{"formula": "O9S2Zn3", "sg": "P2_1/m, No. 11", "case": "Zn vacancy (V_Zn), Wyckoff 2e, x = 0.37, y = 0.25, z = 0.26", "xc": "r2SCAN with HSE06 band edges", "remark": "further charges may be stable", "zero phonon line (electron capture at charge -1) [eV]": 3.28, "relaxation energy (electron capture at charge -1) [eV]": 1.01, "mean phonon energy (electron capture at charge -1) [meV]": 66, "lower bound on the Huang Rhys factor (electron capture at charge -1)": 15.4, "classical barrier to nonradiative capture (electron capture at charge -1) [eV]": 1.27, "emission peak if radiative (electron capture at charge -1) [eV]": 2.27}
{"formula": "Al2Se4Zn", "sg": "I-4, No. 82", "case": "N substitutional on Se (N_Se)", "xc": "r2SCAN with HSE06 band edges", "zero phonon line (electron capture at charge 0) [eV]": 2.44, "relaxation energy (electron capture at charge 0) [eV]": 0.52, "mean phonon energy (electron capture at charge 0) [meV]": 45, "lower bound on the Huang Rhys factor (electron capture at charge 0)": 11.5, "classical barrier to nonradiative capture (electron capture at charge 0) [eV]": 1.77, "emission peak if radiative (electron capture at charge 0) [eV]": 1.92}
{"formula": "MgZrIrIn", "sg": "F-43m", "case": "B on In's site", "xc": "r2SCAN with HSE06 band edges", "zero phonon line (hole capture at charge -1) [eV]": 0.92, "relaxation energy (hole capture at charge -1) [eV]": 0.21, "mean phonon energy (hole capture at charge -1) [meV]": 18, "classical barrier to nonradiative capture (hole capture at charge -1) [eV]": 0.58, "emission peak if radiative (hole capture at charge -1) [eV]": 0.71, "emission width at 300 K (hole capture at charge -1) [eV]": 0.25}
{"formula": "Zr3TiO8", "sg": "I-42m", "case": "Cl on O's site, site 8i at 0.22 0.22 0.41", "xc": "r2SCAN with HSE06 band edges", "remark": "further charges may be stable", "zero phonon line (hole capture at charge 0) [eV]": 4.30}
{"formula": "1T-S2Sn", "case": "Fe substitutional on Sn (Fe_Sn)", "xc": "r2SCAN+rVV10 with HSE06 band edges", "remark": "further charges may be stable", "zero phonon line (hole capture at charge -1) [eV]": 1.43, "relaxation energy (hole capture at charge -1) [eV]": 0.25, "mean phonon energy (hole capture at charge -1) [meV]": 28, "lower bound on the Huang Rhys factor (hole capture at charge -1)": 9.1, "classical barrier to nonradiative capture (hole capture at charge -1) [eV]": 1.35, "emission peak if radiative (hole capture at charge -1) [eV]": 1.17}
{"formula": "beta-CSi", "case": "Re substitutional on Si (Re_Si)", "xc": "DD-RSH-CAM", "zero phonon line (electron capture at charge +2) [eV]": 2.18, "relaxation energy (electron capture at charge +2) [eV]": 0.35, "mean phonon energy (electron capture at charge +2) [meV]": 98, "lower bound on the Huang Rhys factor (electron capture at charge +2)": 3.5, "classical barrier to nonradiative capture (electron capture at charge +2) [eV]": 2.40, "emission peak if radiative (electron capture at charge +2) [eV]": 1.83}
{"formula": "CaO6Sc2Ti", "sg": "R3, No. 146", "case": "F substitutional on O (F_O), Wyckoff position 9b at (0.08, 0.71, 0.28)", "xc": "r2SCAN with HSE06 band edges", "remark": "further charges may be stable", "zero phonon line (hole capture at charge 0) [eV]": 4.08, "relaxation energy (hole capture at charge 0) [eV]": 1.07, "mean phonon energy (hole capture at charge 0) [meV]": 72, "lower bound on the Huang Rhys factor (hole capture at charge 0)": 15.0, "classical barrier to nonradiative capture (hole capture at charge 0) [eV]": 2.10, "emission peak if radiative (hole capture at charge 0) [eV]": 3.00}
{"formula": "BaLu2O4", "sg": "Pnma", "case": "Ce on Lu's site, site 4c at 0.07 0.25 0.39", "xc": "r2SCAN with HSE06 band edges", "remark": "further charges may be stable", "zero phonon line (hole capture at charge 0) [eV]": 3.15, "relaxation energy (hole capture at charge 0) [eV]": 0.95, "mean phonon energy (hole capture at charge 0) [meV]": 61, "lower bound on the Huang Rhys factor (hole capture at charge 0)": 15.7, "classical barrier to nonradiative capture (hole capture at charge 0) [eV]": 1.27, "emission peak if radiative (hole capture at charge 0) [eV]": 2.20}
{"formula": "YCuW2O8", "sg": "P-1", "case": "Co on Cu's site", "xc": "r2SCAN with HSE06 band edges", "remark": "further charges may be stable", "zero phonon line (hole capture at charge 0) [eV]": 1.45, "relaxation energy (hole capture at charge 0) [eV]": 0.60, "mean phonon energy (hole capture at charge 0) [meV]": 54, "classical barrier to nonradiative capture (hole capture at charge 0) [eV]": 0.30, "emission peak if radiative (hole capture at charge 0) [eV]": 0.85, "emission width at 300 K (hole capture at charge 0) [eV]": 0.48}
{"formula": "alpha-O6P2Zn", "sg": "C2/c, No. 15", "case": "In substitutional on Zn (In_Zn)", "xc": "r2SCAN with HSE06 band edges", "remark": "further charges may be stable", "zero phonon line (hole capture at charge -1) [eV]": 5.76, "relaxation energy (hole capture at charge -1) [eV]": 1.49, "mean phonon energy (hole capture at charge -1) [meV]": 63, "lower bound on the Huang Rhys factor (hole capture at charge -1)": 23.9, "classical barrier to nonradiative capture (hole capture at charge -1) [eV]": 3.04, "emission peak if radiative (hole capture at charge -1) [eV]": 4.26}
{"formula": "monoclinic CaGe2O5", "case": "O vacancy (V_O), Wyckoff 4e, x = 0, y = 0.07, z = 0.25", "xc": "r2SCAN with HSE06 band edges", "remark": "further charges may be stable", "zero phonon line (hole capture at charge 0) [eV]": 2.81, "relaxation energy (hole capture at charge 0) [eV]": 1.44, "mean phonon energy (hole capture at charge 0) [meV]": 50, "lower bound on the Huang Rhys factor (hole capture at charge 0)": 28.8, "classical barrier to nonradiative capture (hole capture at charge 0) [eV]": 0.33, "emission peak if radiative (hole capture at charge 0) [eV]": 1.37}
{"formula": "CaTi2O4-type Al2MgO4", "case": "Mg-on-Al antisite defect (Mg_Al)", "xc": "r2SCAN with HSE06 band edges", "remark": "further charges may be stable", "zero phonon line (electron capture at charge 0) [eV]": 5.65, "relaxation energy (electron capture at charge 0) [eV]": 1.44, "mean phonon energy (electron capture at charge 0) [meV]": 72, "lower bound on the Huang Rhys factor (electron capture at charge 0)": 19.9, "classical barrier to nonradiative capture (electron capture at charge 0) [eV]": 3.07, "emission peak if radiative (electron capture at charge 0) [eV]": 4.21}
{"formula": "GeO4Sr2", "sg": "Fddd, No. 70", "case": "Ge vacancy (V_Ge)", "xc": "r2SCAN with HSE06 band edges", "remark": "further charges may be stable", "zero phonon line (electron capture at charge +1) [eV]": 2.93, "relaxation energy (electron capture at charge +1) [eV]": 1.35, "mean phonon energy (electron capture at charge +1) [meV]": 75, "lower bound on the Huang Rhys factor (electron capture at charge +1)": 18.0, "classical barrier to nonradiative capture (electron capture at charge +1) [eV]": 0.47, "emission peak if radiative (electron capture at charge +1) [eV]": 1.58}
{"formula": "In2Te2Se", "sg": "Cc", "case": "N on Se's site", "xc": "r2SCAN+rVV10 with HSE06 band edges", "zero phonon line (electron capture at charge 0) [eV]": 1.04, "relaxation energy (electron capture at charge 0) [eV]": 0.42, "emission peak if radiative (electron capture at charge 0) [eV]": 0.62, "emission width at 300 K (electron capture at charge 0) [eV]": 0.37}
{"formula": "A-La2O3", "case": "La self-interstitial (La_i)", "xc": "DFT-HSE06", "zero phonon line (hole capture at charge +2) [eV]": 4.04, "mean phonon energy (hole capture at charge +2) [meV]": 53}
{"formula": "AgScSe2", "sg": "P-3m1, No. 164", "case": "Ni substitutional on Sc (Ni_Sc)", "xc": "r2SCAN with HSE06 band edges", "zero phonon line (hole capture at charge -3) [eV]": 1.34, "relaxation energy (hole capture at charge -3) [eV]": 0.28, "mean phonon energy (hole capture at charge -3) [meV]": 24, "lower bound on the Huang Rhys factor (hole capture at charge -3)": 11.8, "classical barrier to nonradiative capture (hole capture at charge -3) [eV]": 0.98, "emission peak if radiative (hole capture at charge -3) [eV]": 1.06}
{"formula": "θ-Al2O3", "sg": "C2/m", "case": "Be on Al's site, site 4i at 0.09 0 0.3", "xc": "r2SCAN with HSE06 band edges", "remark": "further charges may be stable", "zero phonon line (electron capture at charge 0) [eV]": 4.61, "relaxation energy (electron capture at charge 0) [eV]": 1.48, "mean phonon energy (electron capture at charge 0) [meV]": 78, "lower bound on the Huang Rhys factor (electron capture at charge 0)": 19.0, "classical barrier to nonradiative capture (electron capture at charge 0) [eV]": 1.65, "emission peak if radiative (electron capture at charge 0) [eV]": 3.13}
{"formula": "O3SnTi", "sg": "P2_1/m, No. 11", "case": "O vacancy (V_O), Wyckoff 2e, x = 0.81, y = 0.25, z = 0.33", "xc": "r2SCAN+rVV10 with HSE06 band edges", "zero phonon line (electron capture at charge +2) [eV]": 1.67, "relaxation energy (electron capture at charge +2) [eV]": 0.66, "mean phonon energy (electron capture at charge +2) [meV]": 62, "lower bound on the Huang Rhys factor (electron capture at charge +2)": 10.8, "classical barrier to nonradiative capture (electron capture at charge +2) [eV]": 0.38, "emission peak if radiative (electron capture at charge +2) [eV]": 1.00}
{"formula": "zircon-type HfO4Si", "case": "Mo substitutional on Si (Mo_Si)", "xc": "DD-RSH-CAM", "zero phonon line (electron capture at charge +1) [eV]": 4.57, "relaxation energy (electron capture at charge +1) [eV]": 1.29, "mean phonon energy (electron capture at charge +1) [meV]": 99, "lower bound on the Huang Rhys factor (electron capture at charge +1)": 13.0, "classical barrier to nonradiative capture (electron capture at charge +1) [eV]": 2.09, "emission peak if radiative (electron capture at charge +1) [eV]": 3.28}
{"formula": "Bi6O12W", "sg": "R-3, No. 148", "case": "Cl substitutional on O (Cl_O), 18f site at (0.04, 0.17, 0.88)", "xc": "r2SCAN+rVV10 with HSE06 band edges", "remark": "further charges may be stable", "zero phonon line (hole capture at charge 0) [eV]": 2.90, "relaxation energy (hole capture at charge 0) [eV]": 0.74, "mean phonon energy (hole capture at charge 0) [meV]": 70, "lower bound on the Huang Rhys factor (hole capture at charge 0)": 10.6, "classical barrier to nonradiative capture (hole capture at charge 0) [eV]": 1.57, "emission peak if radiative (hole capture at charge 0) [eV]": 2.16}
{"formula": "B2Ba2CaO6", "sg": "C2/m, No. 12", "case": "Be substitutional on B (Be_B)", "xc": "r2SCAN with HSE06 band edges", "remark": "further charges may be stable", "zero phonon line (electron capture at charge 0) [eV]": 4.32, "relaxation energy (electron capture at charge 0) [eV]": 1.24, "mean phonon energy (electron capture at charge 0) [meV]": 65, "lower bound on the Huang Rhys factor (electron capture at charge 0)": 19.1, "classical barrier to nonradiative capture (electron capture at charge 0) [eV]": 1.92, "emission peak if radiative (electron capture at charge 0) [eV]": 3.09}
{"formula": "Lu2O5Zr", "sg": "Cmcm, No. 63", "case": "Zr-on-Lu antisite defect (Zr_Lu)", "xc": "r2SCAN with HSE06 band edges", "remark": "further charges may be stable", "zero phonon line (hole capture at charge 0) [eV]": 5.00, "relaxation energy (hole capture at charge 0) [eV]": 1.10, "mean phonon energy (hole capture at charge 0) [meV]": 71, "lower bound on the Huang Rhys factor (hole capture at charge 0)": 15.5, "classical barrier to nonradiative capture (hole capture at charge 0) [eV]": 3.47, "emission peak if radiative (hole capture at charge 0) [eV]": 3.90}
{"formula": "NdBi2O4Br", "sg": "P4/mmm", "case": "Mn on Nd's site", "xc": "r2SCAN with HSE06 band edges", "remark": "further charges may be stable", "zero phonon line (electron capture at charge +3) [eV]": 1.47, "relaxation energy (electron capture at charge +3) [eV]": 0.84, "mean phonon energy (electron capture at charge +3) [meV]": 58, "lower bound on the Huang Rhys factor (electron capture at charge +3)": 14.5, "classical barrier to nonradiative capture (electron capture at charge +3) [eV]": 0.12, "emission peak if radiative (electron capture at charge +3) [eV]": 0.63}
{"formula": "Sr2GaTaO6", "sg": "I4/m", "case": "Ho on Sr's site", "xc": "r2SCAN with HSE06 band edges", "remark": "further charges may be stable", "zero phonon line (hole capture at charge 0) [eV]": 4.68, "relaxation energy (hole capture at charge 0) [eV]": 1.04, "mean phonon energy (hole capture at charge 0) [meV]": 75, "lower bound on the Huang Rhys factor (hole capture at charge 0)": 13.9, "classical barrier to nonradiative capture (hole capture at charge 0) [eV]": 3.16, "emission peak if radiative (hole capture at charge 0) [eV]": 3.63}